First-principles data

* Ir6Sn5B2 (iridium tin boride) in P-62m: DFT-r2SCAN absorption of a small sphere in water (400 to 700 nm) 12 μm²/μm³, absorption of a small sphere in water (700 to 1350 nm) 6.0 μm²/μm³
* La-Cu-Al compound LaCuAl3 in I4mm: DFT-r2SCAN absorption of a small sphere in water (400 to 700 nm) 13 μm²/μm³, absorption of a small sphere in water (700 to 1350 nm) 4.5 μm²/μm³
* Nb2Ru in P-3m1: DFT-r2SCAN absorption of a small sphere in water (400 to 700 nm) 8.3 μm²/μm³, absorption of a small sphere in water (700 to 1350 nm) 2.3 μm²/μm³
* YCu9Si2 (yttrium copper silicide) in I41/amd: DFT-r2SCAN absorption of a small sphere in water (400 to 700 nm) 19 μm²/μm³, absorption of a small sphere in water (700 to 1350 nm) 5.2 μm²/μm³